DFT results

SnY6Zn2 (Immm)
functional: DFT-r2SCAN
theoretical band-gap energy (incl. SOC): 0.00 eV